DFT results

Task: estimate the r²SCAN+rVV10 result for CH6N8O5 (P21/m).
Answer: Vzz at the C nucleus 2.14 ×10²¹ V/m² and asymmetry parameter of the electric field gradient at C 0.98

Task: estimate the r²SCAN+rVV10 result for AcDyRb₂Se₄ (P2/m).
Answer: energy separation ΔE to the next valence band 0.00 eV

Q: What does DFT-r2SCAN give for B₂Os₂Sm (Fddd)?
A: The average Bader volume of Sm is 17.6 Å^3, the average Bader volume of Os is 19.2 Å^3 and the average Bader volume of B is 9.1 Å^3.

Task: estimate the MGGAC result for AlGaIn₂Te₄ (P1) (remark: doubtful).
Answer: effective mass of electrons 0.26 mₑ

Q: What does r²SCAN+rVV10 give for C14H14CuN4O6 (P-1)?
A: The convex hull distance ΔE_hull is 275 meV per atom, the cohesive energy is 4.92 eV per atom and the density ρ is 1.74 g cm⁻³.

Task: estimate the DFT-r2SCAN result for Mo₈TaW₂ (C2/m).
Answer: DOS within ~0.4 eV of EF 0.505 states/eV per atom

Q: What does DFT-HSE06 give for tokyoite (Ba₂HMnO₉V₂)?
A: The calculated min. direct gap is 2.42 eV.

Task: estimate the DFT-HSE06 result for HgBe2Te3 (Cc).
Answer: calculated min. direct gap 2.29 eV, density ρ 6.42 g cm⁻³ and energy above the convex hull of competing phases 35 meV per atom

Task: estimate the DFT-r2SCAN result for Cr₃Ni₁₂W (P4/mmm).
Answer: magnetization 0.55 T and spin polarisation at the Fermi level 88 %

Q: What does DFT-r2SCAN give for C₂In₂NbTi₃ (P3m1)?
A: The bulk modulus B0 is 148 GPa.

Q: What does r²SCAN+SOC give for FeIrPtTa (Pmmm)?
A: The Ta orbital moment for magnetization along the b axis is -0.034 μB and the Fe orbital moment for magnetization along the b axis is 0.083 μB.

Q: What does DFT-HSE06 give for a nitrogen-on-sulfur substitution in HfS₃ (Cmcm) (Wyckoff site 8g, x = 0.2, y = 0.91, z = 0.25)?
A: The transition level ε(-/0) measured from the VBM is 1.10 eV and the transition level ε(-/0) measured down from the CBM is 0.69 eV.